First-principles data

NbV6W2 in P-1
functional: r2SCAN
mean Bader basin volume (Nb): 17.8 Å³
mean Bader basin volume (V): 12.4 Å³
mean Bader basin volume (W): 19.2 Å³

tetragonal Ca-Cu-Ag-Sn compound CaCuAgSn₂ in I-4m2
functional: r2SCAN
mean Bader basin volume (Ca): 15.8 Å³
mean Bader basin volume (Cu): 18.3 Å³
mean Bader basin volume (Ag): 22.9 Å³
mean Bader basin volume (Sn): 29.1 Å³

tetragonal tricobalt diphosphide in P-4m2
functional: r2SCAN
mean Bader basin volume (Co): 10.0 Å³
mean Bader basin volume (P): 13.2 Å³

trigonal Rb₂LiAlH₆ (rubidium lithium aluminum hydride) in P-3m1
functional: r2SCAN
mean Bader basin volume (Rb): 27.9 Å³
mean Bader basin volume (Li): 3.4 Å³
mean Bader basin volume (Al): 4.5 Å³
mean Bader basin volume (H): 13.6 Å³

In3AsSe3 in Pmn21
functional: r2SCAN+rVV10
mean Bader basin volume (In): 21.8 Å³
mean Bader basin volume (As): 31.9 Å³
mean Bader basin volume (Se): 35.6 Å³

La4PTeS2 in P2/m
functional: r2SCAN+rVV10
mean Bader basin volume (La): 23.1 Å³
mean Bader basin volume (P): 32.8 Å³
mean Bader basin volume (Te): 39.3 Å³
mean Bader basin volume (S): 29.3 Å³

orthorhombic MgNb₂O₄ (magnesium niobium oxide) in Pbcm
functional: r2SCAN
mean Bader basin volume (Mg): 5.2 Å³
mean Bader basin volume (Nb): 11.1 Å³
mean Bader basin volume (O): 13.0 Å³

tetragonal YbRuIrGe₂ (ytterbium ruthenium iridium germanide) in I-4m2
functional: r2SCAN
mean Bader basin volume (Yb): 15.8 Å³
mean Bader basin volume (Ru): 18.5 Å³
mean Bader basin volume (Ir): 21.5 Å³
mean Bader basin volume (Ge): 16.2 Å³

orthorhombic Sc₂RhPuO₈ (scandium rhodium plutonium oxide) in Cmmm
functional: r2SCAN+U
mean Bader basin volume (Sc): 8.4 Å³
mean Bader basin volume (Rh): 10.9 Å³
mean Bader basin volume (Pu): 14.2 Å³
mean Bader basin volume (O): 13.1 Å³

delafossite LuAgO₂
functional: r2SCAN
mean Bader basin volume (Ag): 22.5 Å³
mean Bader basin volume (Lu): 12.0 Å³
mean Bader basin volume (O): 14.0 Å³

triclinic Na₄PdP₂S₈ in P-1
functional: r2SCAN
mean Bader basin volume (Na): 10.2 Å³
mean Bader basin volume (Pd): 21.4 Å³
mean Bader basin volume (P): 10.4 Å³
mean Bader basin volume (S): 32.0 Å³

tetragonal Fr₂MnF₅ (francium manganese fluoride) in P4/mmm
functional: r2SCAN+U
mean Bader basin volume (Fr): 39.2 Å³
mean Bader basin volume (Mn): 7.6 Å³
mean Bader basin volume (F): 15.5 Å³

hexagonal MnCo₆As₄ (manganese cobalt arsenide) in P-6m2
functional: r2SCAN
mean Bader basin volume (Mn): 11.7 Å³
mean Bader basin volume (Co): 10.9 Å³
mean Bader basin volume (As): 15.5 Å³

BiPt4Te8 in R-3m
functional: r2SCAN+rVV10
mean Bader basin volume (Bi): 30.1 Å³
mean Bader basin volume (Pt): 21.0 Å³
mean Bader basin volume (Te): 34.4 Å³

Co(SCN)2 in C2/m
functional: r2SCAN+rVV10
mean Bader basin volume (Co): 10.2 Å³
mean Bader basin volume (C): 9.6 Å³
mean Bader basin volume (N): 17.4 Å³
mean Bader basin volume (S): 24.2 Å³

TaNb2Zn in P4/mmm
functional: r2SCAN
mean Bader basin volume (Ta): 18.3 Å³
mean Bader basin volume (Nb): 16.9 Å³
mean Bader basin volume (Zn): 16.0 Å³

monoclinic C₁₃H₁₃N₃O₃ in P2₁
functional: r2SCAN+rVV10
mean Bader basin volume (C): 9.7 Å³
mean Bader basin volume (H): 5.1 Å³
mean Bader basin volume (O): 17.6 Å³
mean Bader basin volume (N): 13.5 Å³

tetragonal Sc-V-Pt compound Sc₂VPt₉ in P4/mmm
functional: r2SCAN
mean Bader basin volume (Sc): 9.1 Å³
mean Bader basin volume (V): 9.2 Å³
mean Bader basin volume (Pt): 17.5 Å³

monoclinic Zr-Co-Zn compound ZrCoZn₁₁ in C2/m
functional: r2SCAN
mean Bader basin volume (Zr): 16.1 Å³
mean Bader basin volume (Co): 13.1 Å³
mean Bader basin volume (Zn): 14.2 Å³

TlBa2PaO6 in C2/m
functional: r2SCAN
mean Bader basin volume (Tl): 15.4 Å³
mean Bader basin volume (Ba): 24.0 Å³
mean Bader basin volume (Pa): 15.2 Å³
mean Bader basin volume (O): 14.7 Å³

trigonal Mg-Hf-Co compound MgHf₃Co₈ in P3m1
functional: r2SCAN
mean Bader basin volume (Mg): 5.3 Å³
mean Bader basin volume (Hf): 13.9 Å³
mean Bader basin volume (Co): 14.4 Å³

triclinic NaV₃O₆ (sodium vanadium oxide) in P-1
functional: r2SCAN+U
mean Bader basin volume (Na): 8.3 Å³
mean Bader basin volume (V): 7.3 Å³
mean Bader basin volume (O): 13.2 Å³

monoclinic Cs₂SiTeSe₂ in C2/m
functional: r2SCAN+rVV10
mean Bader basin volume (Cs): 40.5 Å³
mean Bader basin volume (Si): 11.1 Å³
mean Bader basin volume (Te): 54.0 Å³
mean Bader basin volume (Se): 42.5 Å³

triclinic C₁₆H₁₆N₄O₃ in P-1
functional: r2SCAN+rVV10
mean Bader basin volume (C): 9.6 Å³
mean Bader basin volume (H): 5.9 Å³
mean Bader basin volume (O): 16.8 Å³
mean Bader basin volume (N): 15.3 Å³